When ZrCoB4 (space group Pbam) is calculated with DFT (r2SCAN), the 4d-projected local density of states at the Fermi level per eV per zirconium atom is 0.40, the 3d-projected local density of states at the Fermi level per eV per cobalt atom is 0.94 and the 2p-projected local density of states at the Fermi level per eV per boron atom is 0.11.
We ran hybrid DFT (HSE06) on S_{N}–S_{N} in boron nitride (space group F-43m) and found that its metastable (+/2+) level relative to the valence band maximum is 5.18 eV, its metastable (+/2+) level's depth below the conduction band minimum is 0.61 eV, its metastable (0/+) level relative to the valence band maximum is 5.10 eV and its metastable (0/+) level's depth below the conduction band minimum is 0.69 eV.
When MnFeRhGa (space group P-4m2) is calculated with r2SCAN with spin–orbit coupling, the orbital contribution to the Rh magnetic moment with spins oriented along the c axis is -0.003 Bohr magnetons, the iron orbital moment m_orb for S ∥ a is 0.051 Bohr magnetons and the rhodium orbital moment m_orb for S ∥ a is 0.005 Bohr magnetons.
We ran PET-OMAD-S (machine-learned potential) on Rb6ICl5 (space group P-62m) and found that its formation energy from the elements is -1.87 eV atom⁻¹.